radium nickel hydride (RaNiH4) (space group #63) / r²SCAN / colour CIELAB (L*) 61 / colour CIELAB (a*) 0.00 / colour CIELAB (b*) -2 / colour CIELAB (C*) 2
Ca-Tl-Sn compound Ca6Tl5Sn (space group #65) / r²SCAN / colour CIELAB (L*) 84 / colour CIELAB (a*) 4 / colour CIELAB (b*) 16 / colour CIELAB (C*) 16
Zr5CBi3 (space group P63/mcm) / r²SCAN / colour CIELAB (L*) 77 / colour CIELAB (a*) 1 / colour CIELAB (b*) 2 / colour CIELAB (C*) 2
lanthanum cobalt gallium carbide (La2CoGaC) (space group #123) / r²SCAN / colour CIELAB (L*) 79 / colour CIELAB (a*) 3 / colour CIELAB (b*) 4 / colour CIELAB (C*) 5
Pr2Al3Ge4 (space group Cmce) / r²SCAN / colour CIELAB (L*) 83 / colour CIELAB (a*) 0.00 / colour CIELAB (b*) 1 / colour CIELAB (C*) 1
Sc-Mg-Cu-In compound ScMgCu4In2 (space group #123) / r²SCAN / colour CIELAB (L*) 82 / colour CIELAB (a*) -1 / colour CIELAB (b*) 11 / colour CIELAB (C*) 12
Au-Zn-Ga compound Au2ZnGa (space group #15) / r²SCAN / colour CIELAB (L*) 91 / colour CIELAB (a*) 0.00 / colour CIELAB (b*) 1 / colour CIELAB (C*) 1
Ca2Pd2P (space group Immm) / r²SCAN / colour CIELAB (L*) 77 / colour CIELAB (a*) -1 / colour CIELAB (b*) 11 / colour CIELAB (C*) 11
Sc-Zr-Co compound ScZrCo2 (space group #123) / r²SCAN / colour CIELAB (L*) 75 / colour CIELAB (a*) -1 / colour CIELAB (b*) -3 / colour CIELAB (C*) 4
Sc2MgPt3 (space group P4/mmm) / r²SCAN / colour CIELAB (L*) 81 / colour CIELAB (a*) 1 / colour CIELAB (b*) 17 / colour CIELAB (C*) 17
Ti-Fe-Rh compound TiFe3Rh4 (space group #123) / r²SCAN / colour CIELAB (L*) 83 / colour CIELAB (a*) -2 / colour CIELAB (b*) 0.00 / colour CIELAB (C*) 2
Hf4TiIn3 (space group P4/mmm) / r²SCAN / colour CIELAB (L*) 75 / colour CIELAB (a*) 0.00 / colour CIELAB (b*) -1 / colour CIELAB (C*) 1
Sc3PdAl3Si2 (space group P-62m) / r²SCAN / colour CIELAB (L*) 78 / colour CIELAB (a*) -1 / colour CIELAB (b*) 3 / colour CIELAB (C*) 3
Ti3Ag (space group P4/nmm) / r²SCAN / colour CIELAB (L*) 80 / colour CIELAB (a*) 2 / colour CIELAB (b*) 4 / colour CIELAB (C*) 4
rhodium zinc silicide (Rh3Zn2Si) (space group #65) / r²SCAN / colour CIELAB (L*) 76 / colour CIELAB (a*) 0.00 / colour CIELAB (b*) 1 / colour CIELAB (C*) 1
lanthanum cobalt ruthenium silicide (LaCoRuSi2) (space group #119) / r²SCAN / colour CIELAB (L*) 72 / colour CIELAB (a*) 3 / colour CIELAB (b*) -1 / colour CIELAB (C*) 4
Sc-Ru-Rh compound Sc4RuRh2 (space group #166) / r²SCAN / colour CIELAB (L*) 72 / colour CIELAB (a*) 8 / colour CIELAB (b*) 2 / colour CIELAB (C*) 9
Ca-Mg-Zn compound Ca5MgZn (space group #123) / r²SCAN / colour CIELAB (L*) 85 / colour CIELAB (a*) -2 / colour CIELAB (b*) 11 / colour CIELAB (C*) 11
Sr-Ca-Au-Bi compound SrCaAu2Bi2 (space group #164) / r2SCAN+rVV10 / colour CIELAB (L*) 81 / colour CIELAB (a*) -4 / colour CIELAB (b*) 2 / colour CIELAB (C*) 5
La-Pd-Au compound La5Pd2Au5 (space group #12) / r²SCAN / colour CIELAB (L*) 75 / colour CIELAB (a*) 5 / colour CIELAB (b*) 12 / colour CIELAB (C*) 13
Mg-Ni-Ir compound MgNiIr2 (space group #12) / r²SCAN / colour CIELAB (L*) 82 / colour CIELAB (a*) 1 / colour CIELAB (b*) 4 / colour CIELAB (C*) 4
Ni2Bi3 (space group R-3c) / r²SCAN / colour CIELAB (L*) 83 / colour CIELAB (a*) 1 / colour CIELAB (b*) -2 / colour CIELAB (C*) 2
IrIn6 (space group P4/mmm) / r²SCAN / colour CIELAB (L*) 89 / colour CIELAB (a*) 1 / colour CIELAB (b*) 2 / colour CIELAB (C*) 2
Mg3PdSn (space group Pmma) / r²SCAN / colour CIELAB (L*) 87 / colour CIELAB (a*) 0.00 / colour CIELAB (b*) -1 / colour CIELAB (C*) 1
barium nickel arsenide (BaNiAs) (space group #62) / r2SCAN+rVV10 / colour CIELAB (L*) 67 / colour CIELAB (a*) 3 / colour CIELAB (b*) 6 / colour CIELAB (C*) 6
La2RhPtGe4 (space group Amm2) / r²SCAN / colour CIELAB (L*) 73 / colour CIELAB (a*) -1 / colour CIELAB (b*) 3 / colour CIELAB (C*) 3
ordered Sn0.125Ge0.875 (space group #215) / r²SCAN / colour CIELAB (L*) 72 / colour CIELAB (a*) 2 / colour CIELAB (b*) -1 / colour CIELAB (C*) 2
Mg-Nb-Ni compound MgNbNi6 (space group #123) / r²SCAN / colour CIELAB (L*) 84 / colour CIELAB (a*) 3 / colour CIELAB (b*) 2 / colour CIELAB (C*) 4
Pd-Ag-Sn compound Pd6Ag2Sn (space group #12) / r²SCAN / colour CIELAB (L*) 82 / colour CIELAB (a*) 0.00 / colour CIELAB (b*) 6 / colour CIELAB (C*) 6
yttrium zirconium niobium nitride (Y2ZrNbN4) (space group #10) / r²SCAN / colour CIELAB (L*) 80 / colour CIELAB (a*) 1 / colour CIELAB (b*) 43 / colour CIELAB (C*) 43
Y-Ir-Sn compound Y3Ir2Sn3 (space group #63) / r²SCAN / colour CIELAB (L*) 71 / colour CIELAB (a*) -1 / colour CIELAB (b*) -4 / colour CIELAB (C*) 4
strontium nickel carbide (Sr4Ni3C5) (space group #12) / r²SCAN / colour CIELAB (L*) 65 / colour CIELAB (a*) -2 / colour CIELAB (b*) 4 / colour CIELAB (C*) 4